Formula; Symmetry; System; experiment; Theory; Remark; Result
ordered Ta0.9375Nb0.0625; Cmmm, No. 65; -; -; DFT-r2SCAN; -; "reflectance at a wavelength of 450 nm 41 %; reflectance at a wavelength of 550 nm 35 %; reflectance at a wavelength of 633 nm 55 %; reflectance at a wavelength of 650 nm 61 %"
O7P2Se; Pa-3, No. 205; -; -; DFT-HSE06; -; "computed min. direct gap 4.92 eV; computed fundamental gap including spin–orbit effects 4.75 eV; computed min. direct gap (incl. SOC) 4.75 eV"
CoIrP; F-43m; (111) surface, ending in Co over P; -; DFT-r2SCAN; -; electron work function 4.3 eV
LaMnSiN; P4/nmm; spins ferromagnetic; -; DFT-PBEsol; -; cell volume per atom 15 Å3/atom
Cs3NaU2S6; C2/m; -; -; r2SCAN+rVV10; -; magnetic moment per atom 0.3 Bohr magnetons per atom
AlSb3Sr3; Cmce, No. 64; at 300 K; -; r2SCAN+rVV10; -; "phonon thermal conductivity in the a direction inside one 100 nm grain 0.93 W/(m·K); grain-interior phonon thermal conductivity parallel to b at 100 nm grain size 1.1 W/(m·K); grain-interior phonon thermal conductivity parallel to c at 100 nm grain size 1.2 W/(m·K)"
GeNiO6Y2; R-3, No. 148; -; -; DFT-HSE06; without LO-TO splitting; ω_max(Γ) 737 cm-1
H2ISm; R-3m, No. 166; -; -; r2SCAN+rVV10; -; E_f -1.1 eV per atom
RbNa2NpCl6; R3; -; -; r2SCAN+rVV10; -; net magnetization 0.16 T
LiCaAlN2; P21/c; -; -; DFT-r2SCAN; -; "magnitude of e²qQ/h at the Ca site 3.05 MHz; frequency of the uppermost Ca NQR line 0.641 MHz; principal EFG component Vzz at the Al site -1.03 ×10²¹ V/m²; aluminum electric field gradient (EFG) asymmetry parameter 0.55; magnitude of e²qQ/h at the Al site 3.63 MHz; frequency of the uppermost Al NQR line 1.04 MHz"
Mn4RuTi5; P4/mmm, No. 123; -; -; DFT-r2SCAN; -; "interband ε2 at 3 eV 21; interband ε2 at 5 eV 11"
PtAg3; Pm-3m; -; -; DFT-r2SCAN; -; "density 12.94 g/cm^3; E_coh 3.58 eV per atom; density of states at the Fermi energy 0.30 per eV per atom"
Mg3AlB8; P6/mmm; -; -; PET-MAD-S 1.6 (machine-learned potential); -; "elastic modulus C44 71.31 GPa; Poisson's ratio (Voigt–Reuss–Hill average) 0.163; polycrystalline longitudinal sound velocity 10.07 km/s; polycrystalline transverse sound velocity 6.390 km/s; ΘD (elastic) 1004 K"
Ag2PdPt5; Immm, No. 71; +1.6% uniaxial strain along [001], other dimensions held; -; EAM (force field); -; lowest ω_opt(Γ) (< 0 if imaginary) 61.58 cm-1
Ni3PtSi4Zr2; P-4m2, No. 115; -; -; DFT-r2SCAN; -; (ρλ)_max (worst transport axis) 35.2 ×10⁻¹⁶ Ω m²
O7SrW2; P-1, No. 2; -; -; DFT-r2SCAN; -; "density 6.66 g/cm^3; E_hull (compound itself excluded from the hull) 66 meV per atom; E_coh 6.36 eV per atom"
BiMn2O6P; Pnma, No. 62; -; -; r2SCAN+U; -; "vibrational free energy F_vib at T = 50 K 71 meV per atom; vibrational free energy F_vib at T = 100 K 69 meV per atom; vibrational free energy F_vib at T = 200 K 58 meV per atom; vibrational free energy F_vib at T = 298 K 39 meV per atom; vibrational free energy F_vib at T = 600 K -53 meV per atom; vibrational free energy F_vib at T = 1000 K -229 meV per atom"
Mg2ScZr; P4/mmm, No. 123; -; -; DFT-r2SCAN; -; magnetic moment per atom 0.1 Bohr magnetons per atom
1L-SiH/1L-SnSe2; -; -; -; r2SCAN+rVV10; unreliable, as it has next to no gap; "binding energy per unit area 8.21 meV/Å^2; interlayer spacing 2.715 Å; interface dipole potential step -0.083 eV"
CeK2Np2S6; C2/m, No. 12; -; -; r2SCAN+rVV10; -; E_f -2.0 eV per atom
Ca2O4Sn; Pbam, No. 55; Ca_Sn; -; r2SCAN with HSE06 band edges; -; "N_unpaired (q = +1) 1; N_unpaired (q = 0) 0.00; N_unpaired (q = -1) 1; N_unpaired (q = -2) 0.00"
Ca2Pd3P; R-3m; -; -; DFT-r2SCAN; -; "Re εr at 633 nm wavelength -5.6; imaginary part of the dielectric function at 633 nm 9.6"
As5Cs3O9; P31m, No. 157; -; -; DFT-r2SCAN; -; "ΔE_hull 0.0 meV per atom; E_coh 4.01 eV per atom; density 3.95 g/cm^3"
Ba2CaO6Te; Fm-3m, No. 225; Ca_Te, in the growth that favours it most; -; r2SCAN with HSE06 band edges; -; formation energy with the Fermi level at midgap 3.79 eV
MnPtZn2; Fm-3m; -; -; DFT-r2SCAN; -; "density 11.24 g/cm^3; E_hull (compound itself excluded from the hull) 37 meV per atom; E_coh 3.42 eV per atom; density of states at the Fermi energy 0.30 per eV per atom"
YRuRhSn; F-43m; 119Sn Mössbauer spectrum; -; DFT-r2SCAN; -; "Sn IS vs. CaSnO3 or SnO2 1.44 mm/s; quadrupole splitting ΔEQ of Sn 0.00 mm/s"
SrNb2O6 (101) [P2_1/c] on MoSe2 (0001) [P6_3/mmc]; -; -; -; r2SCAN+rVV10 with HSE06 band edges; -; "valence-band offset (SrNb2O6 minus MoSe2) -2.72 eV; conduction-band offset (SrNb2O6 minus MoSe2) 0.385 eV"
MoS2Se4V2; P3m1, No. 156; -; -; r2SCAN+rVV10; -; magnetic moment per atom 0.0 Bohr magnetons per atom
B6P; R-3m, No. 166; -; Debye temperature 1160 K (boron carbide type, from elastic constants, sound velocities); DFT-r2SCAN; -; "Pugh's ductility index (B/G) 1.02; longitudinal speed of sound 13.5 km/s; S-wave velocity VS 8.83 km/s; mean sound speed 9.68 km/s; θ_Debye 1400 K; minimum lattice thermal conductivity 4.1 W/(m·K)"
Au4InO8Sb3; R-3m, No. 166; -; -; DFT-r2SCAN; -; E_f -0.8 eV per atom
Ra6S5; C2/m, No. 12; -; -; r2SCAN+rVV10; -; density of states at the Fermi energy 0.34 per eV per atom
Ge2Pd2Y; P4/nmm, No. 129; -; -; DFT-r2SCAN; -; "reflectance at a wavelength of 450 nm 40 %; reflectance at a wavelength of 550 nm 48 %; reflectance at a wavelength of 633 nm 62 %; reflectance at a wavelength of 650 nm 63 %"